r²SCAN+rVV10 predicts that K2Np3SnS8 in R3m, No. 160 has a volume of the unit cell (hexagonal axes) of 1285 Å³ and a number of formula units Z of 3. DFT (PBEsol) predicts that Ti3Al in P63/mmc, No. 194 has a volume of the unit cell (Z = 2) of 129.1 Å³. PBEsol+D3(BJ) predicts that C6H2Cl2O4 in P21/c, No. 14 has a volume of the unit cell (Z = 2) of 311.0 Å³ and a volume per atom of 11.11 Å³. DFT (PBEsol) predicts that TaNb2N4 in P4/mmm, No. 123 has a volume of the unit cell of 77.49 Å³ and a number of atoms in the cell of 7.